Computed values

[r2SCAN] sodium magnesium rhodium fluoride Na2MgRhF8 (Cmmm, #65): energy above hull = 72 meV/atom, cohesive energy = 4.03 eV/atom, density = 3.45 g/cm³
[rVV10] Pb2GeCl6 (R-3m, #166): formation energy = -1.20 eV per atom
[r2SCAN] hafnium nickel ruthenium boride HfNiRu2B (P4/mmm, #123): interband ε2 (0.5 eV) = 14, interband ε2 (0.75 eV) = 13, interband ε2 (1 eV) = 19, interband ε2 (1.25 eV) = 23, interband ε2 (1.5 eV) = 24, interband ε2 (2 eV) = 21
[r2SCAN] intermetallic Mg2In8Sn (P4/mmm, #123): bulk modulus = 44 GPa
[HSE06] FeAlO3 (R-3): computed least direct gap = 3.53 eV
[HSE06+D3] HgCdTe2 (Pbam): volume = 32.4 Å³ per atom
[r2SCAN] intermetallic Hf2Pd3Zn (P4mm, #99): states at the Fermi level = 0.38 per eV per atom
[r2SCAN with HSE06 band edges] delafossite copper aluminum oxide (R-3m, #166), Al self-interstitial (Al(i)), growth conditions most conducive to defect formation (remark: further charges may be stable): formation energy with Fermi level at valence band top (charge +3) = 4.82 eV, formation energy with Fermi level at valence band top (charge +2) = 5.54 eV, formation energy with Fermi level at valence band top (charge +1) = 7.24 eV